| compound | space group | case | functional | remark | result |
|---|---|---|---|---|---|
| Ge2SiO6 | C2/c | Al on Ge's site | r2SCAN with HSE06 band edges | further charges may be stable | emission width at 300 K (electron capture at charge 0) 0.83 eV |
| RbYO2 | R-3m | Rb vacancy | r2SCAN with HSE06 band edges | further charges may be stable | emission width at 300 K (electron capture at charge 0) 0.57 eV |
| tetragonal GeS2 (germanium disulfide) | I-42d, #122 | interstitial S (S_{i}) | r2SCAN with HSE06 band edges | further charges may be stable | emission width at 300 K (electron capture at charge +1) 0.37 eV |
| KNdS2 | R-3m | Zr on Nd's site | r2SCAN+rVV10 with HSE06 band edges | further charges may be stable | emission width at 300 K (hole capture at charge 0) 0.35 eV |
| orthorhombic Sc(TeO3)F | Pnna, #52 | Cl-for-O substitution (Cl_{O}), site 8e at 0.05 0.16 0.35 | r2SCAN with HSE06 band edges | - | emission width at 300 K (hole capture at charge 0) 0.74 eV |
| monoclinic Al7BN8 | Cm, #8 | As-for-Al substitution (As_{Al}), site 4b at 0.34 0.24 0.17 | r2SCAN with HSE06 band edges | further charges may be stable | emission width at 300 K (hole capture at charge 0) 0.67 eV |
| dehydroxylated pyrophyllite (Al2Si4O11) | - | Al-on-Si antisite defect (Al_{Si}), site 2i at 0.41 0.14 0.3 | r2SCAN+rVV10 with HSE06 band edges | further charges may be stable | emission width at 300 K (electron capture at charge 0) 0.78 eV |
| ordered Hf0.5Zr0.5O2 | P-1, #2 | N-for-O substitution (N_{O}), site 2i at 0.43 0.17 0.34 | hybrid DFT (HSE06) | further charges may be stable | emission width at 300 K (electron capture at charge 0) 0.67 eV |
| cubic ordered Ga0.75Al0.25P | P-43m, #215 | P-on-Al antisite defect (P_{Al}) | hybrid DFT (HSE06) | - | emission width at 300 K (hole capture at charge +1) 0.31 eV |
| leiteite zinc metaarsenite | - | Se-for-As substitution (Se_{As}), site 4e at 0.49 0.72 0.91 | r2SCAN+rVV10 with HSE06 band edges | further charges may be stable | emission width at 300 K (hole capture at charge -1) 0.58 eV |
| monoclinic ordered ZnTe0.5Se0.5 | Cm, #8 | Te-on-Zn antisite defect (Te_{Zn}), site 2a at 0.24 0 0.75 | r2SCAN+rVV10 with HSE06 band edges | - | emission width at 300 K (electron capture at charge +1) 0.32 eV |
| rhombohedral Y4Ti3GeO14 | R-3m, #166 | N-for-O substitution (N_{O}), site 18h at 0.14 0.86 0.69 | r2SCAN with HSE06 band edges | - | emission width at 300 K (electron capture at charge 0) 0.70 eV |
| titanite-type CaGe2O5 | C2/c | Eu on Ca's site | r2SCAN with HSE06 band edges | - | emission width at 300 K (hole capture at charge 0) 0.52 eV |
| MgAl2O4 spinel | Fd-3m | Be on Al's site | r2SCAN with HSE06 band edges | - | emission width at 300 K (electron capture at charge 0) 0.80 eV |
| orthorhombic ZnSn2O5 | Cmcm, #63 | Al-for-Sn substitution (Al_{Sn}) | r2SCAN with HSE06 band edges | - | emission width at 300 K (electron capture at charge 0) 0.63 eV |
| orthorhombic SrZrF6 (strontium hexafluorozirconate) | Cmme, #67 | Ta-for-Zr substitution (Ta_{Zr}) | r2SCAN with HSE06 band edges | - | emission width at 300 K (hole capture at charge 0) 0.80 eV |